Computed values

Ge2MnSe4 (R-3m); r2SCAN (remark: other calculations of this phase find no net moment); magnetic moment 3.57 μB per formula unit
AgSiBO4 (R-3m); r2SCAN+rVV10; magnetic moment 0.00 μB per formula unit
Co3Si2 (P4/mmm); r2SCAN (remark: another spin order may be lower); magnetic moment 3.23 μB per formula unit
RbPtGa6 (P4/mmm); r2SCAN; magnetic moment 0.00 μB per formula unit
MgTi4Co5 (R-3m); PBEsol; magnetic moment 2.65 μB per formula unit
Cs3Y2ZrTe6 (C2/m); r2SCAN+rVV10; magnetic moment 0.00 μB per formula unit
rock-salt yttrium monosulphide; r2SCAN+D4; magnetic moment 0.00 μB per formula unit
Co10CuNi (Cm); r2SCAN (remark: another spin order may be lower); magnetic moment 18.30 μB per formula unit